First-principles data

r2SCAN meta-GGA gives Sr2(PO4)Cl (Pbcm) a conventional cell volume (32 atoms) of 534.1 Å³.

r2SCAN meta-GGA gives Mo$_2$Ru$_7$Co$_3$ (No. 6) (remark: doubtful) a conventional cell volume of 157.7 Å³ and a number of atoms in the cell of 12.

HSE06 hybrid DFT predicts that NaLiGaSb (No. 216) has a conventional cell volume (16 atoms) of 352.5 Å³.

r²SCAN+rVV10 gives BaSc2B2O7 (R32) a conventional cell volume (hexagonal axes) of 635.6 Å³ and a number of formula units Z of 3.

r2SCAN meta-GGA gives LaSbO3 (P21/c) a conventional cell volume of 342.0 Å³, a number of formula units Z of 4 and a volume per atom of 17.10 Å³.

r²SCAN+D4 gives (Br$_2$)(NH$_3$)$_2$ (No. 166) a conventional cell volume (hexagonal axes, Z = 3) of 375.6 Å³.

HSE06 hybrid DFT predicts that Al5Sb3O3 (Pmm2) has a conventional cell volume of 248.2 Å³ and a number of formula units Z of 1.

DFT (PBEsol) predicts that E-phase TiNiSi has a conventional cell volume of 153.5 Å³ and a number of atoms in the cell of 12.

PET-OMAD-S (machine-learned potential) gives Mg4Cu4SnSb3 (P-43m) a conventional cell volume (Z = 1) of 232.7 Å³ and a volume per atom of 19.39 Å³.

r2SCAN meta-GGA predicts that ScB$_3$C$_3$ (No. 193) has a conventional cell volume of 143.9 Å³ and a number of atoms in the cell of 14.

r²SCAN+D4 gives NbGaSi (No. 43) a conventional cell volume of 369.4 Å³, a number of atoms in the cell of 24 and a volume per atom of 15.39 Å³.

MS2 predicts that HoVO4 (I41/amd) has a conventional cell volume (Z = 4) of 312.2 Å³.

PET-MAD-S 1.6 (machine-learned potential) gives CsTlHfF$_6$ (No. 149) a conventional cell volume of 210.3 Å³ and a number of atoms in the cell of 9.

DFT (PBE) gives GaB$_3$P$_4$ (No. 215) a conventional cell volume of 110.5 Å³, a number of atoms in the cell of 8 and a volume per atom of 13.81 Å³.

r2SCAN meta-GGA gives CoMnN (No. 123) a conventional cell volume of 30.99 Å³ and a number of atoms in the cell of 3.

DFT (PBEsol) predicts that GeCu$_2$O$_4$ (No. 15) has a conventional cell volume of 307.4 Å³ and a number of formula units Z of 4.